Computed values

compound; space group; functional; result
monoclinic palladium gold antimonide (Pd4Au3Sb2); C2/m; r2SCAN; "electrons per atom (filled shells, Pd 4d) 9.4; band centre from the Fermi level (filled shells, Pd 4d) -2.93 eV; electrons per atom (filled shells, Au 5d) 9.7; band centre from the Fermi level (filled shells, Au 5d) -4.47 eV; electrons per atom (filled shells, Sb 5s) 1.7; band centre from the Fermi level (filled shells, Sb 5s) -9.83 eV"
monoclinic intermetallic Y2Rh2Cu; C2/c; r2SCAN; mean interband ε2 from 800 to 2500 nm 33
tetragonal intermetallic MgMnCu4Ga2; P4/mmm; r2SCAN + SOC; "orbital moments (spins along c, Cu) 0.002 μB; orbital moments (spins along a, Cu) 0.002 μB"
film of cubic ZnS(110) on Si(100), fit 3; -; r2SCAN+rVV10; "work of separation 1.30 J/m²; shortest distance across 2.28 Å; interface dipole -0.248 eV"
tetragonal strontium iron germanide (SrFeGe); P4/nmm; r2SCAN; energy of formation -0.32 eV/atom
Fm-3m Co2FeAl(111) on P42/nmc Nb4O5(101); -; r2SCAN+rVV10; "work of separation 3.03 J/m²; shortest distance across 1.92 Å; contact potential 0.70 eV"
orthorhombic intermetallic Sc2Pt2In; Immm; r2SCAN; "absorption of a small sphere in water (400 to 700 nm) 16 μm²/μm³; absorption of a small sphere in water (700 to 1350 nm) 7.7 μm²/μm³"
monoclinic NH4NaMnP2O7·3H2O; Cc; r2SCAN+U; "bulk over shear modulus 1.80; longitudinal sound speed 5.82 km/s; transverse sound speed 3.29 km/s; mean sound speed 3.66 km/s; Debye temperature 527 K; minimum lattice thermal conductivity 1.6 W/(m K)"